r2SCAN gives hexagonal molybdenum zinc gallium carbide Mo4ZnGaC2 in P-6m2 an average atomic basin volume of molybdenum from Bader analysis of 14.0 Å^3, an average atomic basin volume of zinc from Bader analysis of 15.5 Å^3, an average atomic basin volume of gallium from Bader analysis of 15.9 Å^3 and an average atomic basin volume of carbon from Bader analysis of 9.1 Å^3. r2SCAN+rVV10 predicts that monoclinic Cr1 P1 Se3 in P21/m has an average atomic basin volume of chromium from Bader analysis of 10.8 Å^3, an average atomic basin volume of phosphorus from Bader analysis of 16.8 Å^3 and an average atomic basin volume of selenium from Bader analysis of 28.1 Å^3. r2SCAN+rVV10 predicts that trigonal thorium tin chloride ThSnCl6 in P-31c has an average atomic basin volume of thorium from Bader analysis of 20.2 Å^3, an average atomic basin volume of tin from Bader analysis of 21.9 Å^3 and an average atomic basin volume of chlorine from Bader analysis of 33.2 Å^3. r2SCAN+rVV10 predicts that La4Sb2PN2 in C2/m has an average atomic basin volume of lanthanum from Bader analysis of 24.7 Å^3, an average atomic basin volume of antimony from Bader analysis of 48.8 Å^3, an average atomic basin volume of phosphorus from Bader analysis of 34.2 Å^3 and an average atomic basin volume of nitrogen from Bader analysis of 16.6 Å^3. r2SCAN gives glaserite-type K3TmV2O8 an average atomic basin volume of potassium from Bader analysis of 19.3 Å^3, an average atomic basin volume of thulium from Bader analysis of 12.2 Å^3, an average atomic basin volume of vanadium from Bader analysis of 7.5 Å^3 and an average atomic basin volume of oxygen from Bader analysis of 17.3 Å^3. r2SCAN predicts that monoclinic Y3PdGa3 intermetallic in C2/m has an average atomic basin volume of yttrium from Bader analysis of 17.2 Å^3, an average atomic basin volume of palladium from Bader analysis of 25.0 Å^3 and an average atomic basin volume of gallium from Bader analysis of 26.2 Å^3. r2SCAN predicts that rhombohedral Ba3SrPt8 intermetallic in R3m has an average atomic basin volume of barium from Bader analysis of 21.6 Å^3, an average atomic basin volume of strontium from Bader analysis of 16.7 Å^3 and an average atomic basin volume of platinum from Bader analysis of 21.2 Å^3. r2SCAN gives CrHfN in P4/nmm an average atomic basin volume of chromium from Bader analysis of 14.0 Å^3, an average atomic basin volume of hafnium from Bader analysis of 11.4 Å^3 and an average atomic basin volume of nitrogen from Bader analysis of 11.2 Å^3. r2SCAN+rVV10 predicts that monoclinic C1 Gd1 I1 in C2/m has an average atomic basin volume of gadolinium from Bader analysis of 17.1 Å^3, an average atomic basin volume of carbon from Bader analysis of 14.4 Å^3 and an average atomic basin volume of iodine from Bader analysis of 43.9 Å^3. r2SCAN+rVV10 gives triclinic C10H4ClMnO4S in P-1 an average atomic basin volume of manganese from Bader analysis of 8.3 Å^3, an average atomic basin volume of hydrogen from Bader analysis of 6.1 Å^3, an average atomic basin volume of carbon from Bader analysis of 10.1 Å^3, an average atomic basin volume of oxygen from Bader analysis of 19.5 Å^3, an average atomic basin volume of sulfur from Bader analysis of 23.2 Å^3 and an average atomic basin volume of chlorine from Bader analysis of 31.4 Å^3. r2SCAN+rVV10 predicts that tetragonal calcium scandium bismuth arsenide Ca2Sc2Bi2As in I4/mmm has an average atomic basin volume of calcium from Bader analysis of 17.0 Å^3, an average atomic basin volume of scandium from Bader analysis of 12.8 Å^3, an average atomic basin volume of bismuth from Bader analysis of 56.8 Å^3 and an average atomic basin volume of arsenic from Bader analysis of 30.6 Å^3. r2SCAN gives hexagonal CrBe2 intermetallic in P63/mmc an average atomic basin volume of chromium from Bader analysis of 12.8 Å^3 and an average atomic basin volume of beryllium from Bader analysis of 4.4 Å^3.